Computed values

## triclinic Mn₃Fe₂Cr(PO₄)₆ (P1, triclinic)
r²SCAN+U results
mean Bader charge (Mn): 2.03 e
mean Bader charge (Fe): 1.80 e
mean Bader charge (Cr): 2.01 e
mean Bader charge (P): 3.90 e
mean Bader charge (O): -1.46 e

## monoclinic Cd₂TaN₃ (C2/m, monoclinic)
PET-OMAD-S (machine-learned potential) results
energy of formation: -0.23 eV/atom

## Ba4Ta3VO12 (Im-3m)
hybrid DFT (HSE06) results
theoretical gap of one spin: 1.92 eV

## orthorhombic Ca₃MgO₄ (Cmmm, orthorhombic), Mg vacancy defect (VMg)
r²SCAN with HSE06 band edges results
transition level above valence band (-1/-2): 1.33 eV
transition level below conduction band (-1/-2): 4.28 eV

## amorphous Al66Ta21Hf13 oxide
r²SCAN+rVV10 results
remark: a learned potential made the glass
density: 5.65 g/cm³

## tetragonal Ba₂Zn₄InAl₃ (P-4m2, tetragonal)
DFT (r2SCAN) results
elastic constant (C11): 99.5 GPa
elastic constant (C12): 14.3 GPa
elastic constant (C13): 37.5 GPa
elastic constant (C33): 83.8 GPa
elastic constant (C44): 37.2 GPa
elastic constant (C66): 27.6 GPa

## monoclinic BaSn₂S₃ (P2₁/m, monoclinic)
r²SCAN+rVV10 results
band centre from the valence band top (filled shells, S 3p): -2.64 eV

## SrCa2Mg2In2 (R-3m)
DFT (r2SCAN) results
states at the Fermi level: 0.25 per eV per atom